orthorhombic SiP₂ (Pnma, no. 62), for T = 300 K; r2SCAN+rVV10; cubic forces at classical thermal displacements percent of harmonic: 14; four phonon percent of heat carrying phonons scattering: 7; tunnelling percent of conductivity: 0.00
BaCdGe (P6₃/mmc, no. 194), mobile holes (h⁺); HSE06 + SOC; Seebeck coefficient at 300 K (doping 1e+18 per cm³): -10 μV/K; Seebeck coefficient at 300 K (doping 1e+19 per cm³): -5 μV/K; Seebeck coefficient at 300 K (doping 1e+20 per cm³): 38 μV/K
Cd₃Mg₃S₂Se₄ (P3m1, no. 156), uniaxially strained by -2% along [11-20]; DFT-r2SCAN; mean electron effective mass: 0.19 m_e
LaZr8 (I4/mmm), (001) surface, 6.8 Å film; DFT-r2SCAN; work function: 3.40 eV
Sr₂CoAuN (P4/mmm, no. 123); DFT-r2SCAN; wavelength (dip in reflectance): 640 nm; reflectance (dip in reflectance): 33 %
α-quartz SiO₂, V_{O}-mediated C_{O} diffusion, q=0, unpaired electrons: 2; DFT-HSE06 (remark: The r2SCAN search in the smaller supercell gave a path whose top lies 0.2 eV above this path's highest saddle in that same cell; this method missed its lab check); migration barrier (in all three dimensions): 4.55 eV
ordered Ba₀.₂Sr₀.₈TiO₃ (P4/mmm, no. 123); DFT-r2SCAN; energy above hull: 3 meV/atom; cohesive energy: 6.45 eV/atom; density: 5.31 g/cm³; vs measured: Ba0.2Sr0.8TiO3 (alloy, cubic perovskite, Pm-3m): density = 5.317 g/cm³ (ceramic, X-ray (theoretical) density from measured unit cell volume, X-ray diffraction)
ordered Li₂Ge₀.₅Si₀.₅VO₅ (P-4m2, no. 115); r2SCAN+U shifted to the HSE06 gap; onset of direct absorption at 1 per μm: 4.03 eV; computed onset above band gap: 0.20 eV; onset of direct absorption at 10 per μm: 6.43 eV; direct absorption at 589 nm: 0.00 per μm; efficiency of an ideal solar cell 0.5 μm thick by direct absorption: 0.0 %
Ti₂InN (R3m, no. 160); DFT-r2SCAN; elastic constant (C11): 284 GPa; elastic constant (C12): 63.6 GPa; elastic constant (C13): 97.5 GPa; elastic constant (C33): 270 GPa; elastic constant (C44): 95.1 GPa; elastic constant (C14): -8.8 GPa
K₈As₂Te (Immm, no. 71); r2SCAN+rVV10; formation energy: -0.67 eV/atom
kieserite-type ZnSeO₄·H₂O; r2SCAN shifted to the HSE06 gap; refractive index at 589 nm (at 50° from c): 1.70; refractive index at 589 nm (along b): 1.72; refractive index at 589 nm (at 24° from a): 1.77
aluminum(110)/monolayer gallium(II) sulfide junction; r2SCAN+rVV10 with HSE06 band edges (remark: this method failed a lab check: a barrier's change between two contacts, against spectra); electron barrier: 0.487 eV; hole barrier: 2.79 eV
YBO3 (Cmcm); r2SCAN + SOC; valence spin splitting: 0.00 meV; valence spin splitting coefficient α: 0.00 eV Å; conduction spin splitting: 0.00 meV; conduction spin splitting coefficient α: 0.00 eV Å
ordered Mg₀.₅Zn₀.₅S (R3m, no. 160); r2SCAN shifted to the HSE06 gap; refractive index at 589 nm (across c): 2.20; refractive index at 589 nm (along c): 2.18
ordered Mg₀.₅Hg₀.₅S (Cm, no. 8); r2SCAN + SOC; undoped Seebeck coefficient (best conducting, 900 K): -395 μV/K; undoped Seebeck coefficient (second, 900 K): -746 μV/K; undoped Seebeck coefficient (third, 900 K): -725 μV/K
hcp Ni; CHGNet 0.3.0 (machine-learned potential); lowest optical phonon at the zone centre (negative if imaginary): 157.0 cm⁻¹
ScTa₂Al₄ (I4/mmm, no. 139); DFT-HSE06; lowest optical phonon at the zone centre (negative if imaginary): 135.4 cm⁻¹
Pr₃Bi₂Te (C2/c, no. 15), (131) facet; r2SCAN+rVV10; work function: 3.36 eV
V₂MoO₈ (C2/m, no. 12), under 4 GPa; DFT-r2SCAN; longest distance from Mo to its first shell of neighbours: 1.909 Å; change in volume: -2.224 %
ordered Hf₀.₂₅Zr₀.₇₅As (P3m1, no. 156); DFT-r2SCAN; band centre from the Fermi level (filled shells, As 4p): -3.91 eV
BiSbTe₃ (R3m, no. 160), interstitial hydrogen (Hᵢ), defect formation energy minimized over growth conditions; r2SCAN+rVV10 with HSE06 band edges (remark: further charges may be stable); formation energy with Fermi level in mid gap: 1.54 eV
EuPdAt4O12 (C2); DFT-r2SCAN; states at Fermi level with spin-orbit coupling: 0.35 per eV per atom
Rb3TlCu2Ti3Se8 (R-3m); DFT-r2SCAN; density: 5.45 g/cm³; energy above competing phases: 133 meV/atom; cohesive energy: 3.78 eV/atom; states at Fermi level: 0.28 per eV per atom
C₃Si₃N₈ (P-6, no. 174); DFT-PBEsol; mean electron effective mass: 0.49 m_e